At the rVV10 level, antifluorite magnesium stannide in Fm$\bar{3}$m shows a unit cell dimension a of 6.836 angstrom. When it is measured, a = 6.765 Å (300 K).

At the GGA-PBEsol level, FeCo5Al4 in P4/mmm (at 5 GPa) shows a unit cell dimension a of 2.799 angstrom, a c lattice constant of 13.99 angstrom, a calculated density of 6.947 g/cm³, an average nearest-neighbour interatomic distance of 2.416 angstrom, a shortest Al–neighbor distance in the first coordination shell of 2.425 angstrom and a longest center-to-vertex distance in the Al coordination polyhedron of 2.445 angstrom.

According to r2SCAN+rVV10, MoPt2Se5Te in Cm (+0.75% uniaxial strain along [010]) has a unit cell dimension a of 6.151 angstrom, a b-axis lattice constant of 11.22 angstrom, a c lattice constant of 6.404 angstrom, a calculated density of 7.998 g/cm³, an average nearest-neighbour interatomic distance of 2.483 angstrom and a shortest Mo–neighbor distance in the first coordination shell of 2.385 angstrom.

According to HSE, monoclinic Cu$_{2}$HgZrS$_{2}$Te$_{2}$ in C2 (uniaxial [001] strain of -1.5%) has a unit cell dimension a of 13.19 angstrom, a b-axis lattice constant of 5.941 angstrom, a c lattice constant of 5.831 angstrom, a calculated density of 5.959 g/cm³, an average nearest-neighbour interatomic distance of 2.456 angstrom and a shortest S–neighbor distance in the first coordination shell of 2.327 angstrom.